Simulation summary

formula  symmetry  system  theory  remark  result  experimental value
LuZr3N4  Cmmm, orthorhombic  -  LDA (VWN)  -  electronic density of states near the Fermi level (within about 0.2 eV) 0.276 states/eV per atom  -
BaBiS3  Imma, orthorhombic  -  MS2  -  electronic density of states near the Fermi level (within about 0.2 eV) 0.431 states/eV per atom  -
Hf2Au2In  P42/mnm  (100) surface, 11.2 Å film  DFT-PBEsol  -  electronic density of states near the Fermi level (within about 0.2 eV) 0.797 states/eV per atom  -
Rh2CuAl3  P4/mmm, tetragonal  -  DFT (r2SCAN)  -  electronic density of states near the Fermi level (within about 0.2 eV) 0.220 states/eV per atom; Drude ħω_p (rms average over x, y and z) 4.829 eV; in-plane Drude plasma frequency 4.657 eV; Drude plasma energy ħω_p along the c axis 5.154 eV; (ρλ)_avg over directions 16.94 10⁻¹⁶ Ω m²; product of resistivity and electron mean free path in the ab plane 19.72 10⁻¹⁶ Ω m²  -
Mg3IrGa3Ge2  P-62m, hexagonal  -  r²SCAN+SOC  doubtful  electronic density of states near the Fermi level (within about 0.2 eV) 0.372 states/eV per atom  -
(100) Mg2ScSn3 surface  Cmmm, orthorhombic  6.7 Å slab  r²SCAN+D3(BJ)-ATM  doubtful  electronic density of states near the Fermi level (within about 0.2 eV) 0.582 states/eV per atom  -
Sc2Ag2Cu2CdIn  P-4m2, tetragonal  -  hybrid DFT (HSE06)  -  electronic density of states near the Fermi level (within about 0.2 eV) 0.415 states/eV per atom; G_VRH 30.88 GPa; Young's modulus (Voigt–Reuss–Hill average) 83.26 GPa; elastic stiffness constant C11 152.2 GPa; elastic stiffness constant C12 37.03 GPa; elastic stiffness constant C13 85.27 GPa  -
W2MnCr3  Amm2  -  DFT (LDA)  -  electronic density of states near the Fermi level (within about 0.2 eV) 1.008 states/eV per atom  -
MgTi2Pt2  P4/mbm  (100) surface, 3.8 Å film  HSE12s  -  electronic density of states near the Fermi level (within about 0.2 eV) 0.833 states/eV per atom  -
PdTa2Te5Se  Cm, monoclinic  -  DFT (r2SCAN)  -  electronic density of states near the Fermi level (within about 0.2 eV) 0.204 states/eV per atom  -
DyAgCu3Au  R3m, rhombohedral  -  DFT (r2SCAN)  doubtful  electronic density of states near the Fermi level (within about 0.2 eV) 0.779 states/eV per atom  -
Ta2V3W  R-3m, rhombohedral  -  DFT (r2SCAN)  -  electronic density of states near the Fermi level (within about 0.2 eV) 0.500 states/eV per atom; Drude ħω_p (rms average over x, y and z) 3.334 eV; in-plane Drude plasma frequency 3.068 eV; Drude plasma energy ħω_p along the c axis 3.811 eV; (ρλ)_avg over directions 23.30 10⁻¹⁶ Ω m²; product of resistivity and electron mean free path in the ab plane 25.46 10⁻¹⁶ Ω m²  -
La2PdCu3  Pmm2, orthorhombic  -  hybrid DFT (HSE06)  -  electronic density of states near the Fermi level (within about 0.2 eV) 0.564 states/eV per atom  -
YNiCdSi2  I-4m2  -  LAK  -  electronic density of states near the Fermi level (within about 0.2 eV) 0.232 states/eV per atom  -
Bi3Sb2Te  P-3m1, trigonal  -  WC  -  electronic density of states near the Fermi level (within about 0.2 eV) 0.621 states/eV per atom  -
Ni2Ag3  R-3m, rhombohedral  -  HSE12s  doubtful: the run may have ended in a false, metastable or unconverged electronic or spin state  electronic density of states near the Fermi level (within about 0.2 eV) 0.412 states/eV per atom; spin polarisation near the Fermi level -42.60 %; maximum local spin moment 1.417 Bohr magnetons  -
Rh  P63/mmc  -  vdW-DF2  -  electronic density of states near the Fermi level (within about 0.2 eV) 1.870 states/eV per atom; mean magnitude of the group velocity on the Fermi surface 3.470 10⁵ m/s  -
wurtzite MnO  P63mc  -  r²SCAN+SOC  not the ground state  electronic density of states near the Fermi level (within about 0.2 eV) 0.045 states/eV per atom; maximum local spin moment 4.495 Bohr magnetons; maximum on-site orbital magnetic moment (absolute value) 0.002 Bohr magnetons  MnO (Fm-3m): ordered moment 5 μB (for Mn, neutron diffraction)
Ca2HfZrSbP3  Pm, monoclinic  (001) plane strained biaxially by -0.5%  r²SCAN+SOC  -  electronic density of states near the Fermi level (within about 0.2 eV) 0.144 states/eV per atom  -
La2AuCu  Fm-3m  -  DFT-PBEsol  -  electronic density of states near the Fermi level (within about 0.2 eV) 0.961 states/eV per atom; mean magnitude of the group velocity on the Fermi surface 3.672 10⁵ m/s  -
Ta5RhPt4  P4/mmm  (101) surface, 11.1 Å film  DFT (r2SCAN)  -  electronic density of states near the Fermi level (within about 0.2 eV) 0.854 states/eV per atom  -
Mg4RhCu  I422, tetragonal  -  MS-B86bl  -  electronic density of states near the Fermi level (within about 0.2 eV) 0.236 states/eV per atom  -
Sc6In2N  Fm-3m  -1.5% biaxial strain in the (111) plane  r²SCAN-L  -  electronic density of states near the Fermi level (within about 0.2 eV) 1.008 states/eV per atom; energy relative to the unstrained structure 6.143 meV per atom; mean biaxial stress (tension positive) -2.969 GPa  -
MnPd  P4/mmm, tetragonal  (001) plane strained biaxially by +1%  DFT (r2SCAN)  not the ground state  electronic density of states near the Fermi level (within about 0.2 eV) 0.432 states/eV per atom; mean magnitude of the group velocity on the Fermi surface 6.694 10⁵ m/s; spin polarisation near the Fermi level -31.24 %; maximum local spin moment 4.149 Bohr magnetons; energy relative to the unstrained structure 1.537 meV per atom; mean biaxial stress (tension positive) 1.008 GPa  unstrained MnPd (CuAuI type, P4/mmm): ordered moment 4.4 μB (for Mn, 298 K, neutron diffraction)